Ti3V2N4 (space group C2/m) (at 16 GPa) was studied in r2SCAN, where its longest center-to-vertex distance in the V coordination polyhedron equals 2.059 angstrom and its volumetric strain equals -5.352 %.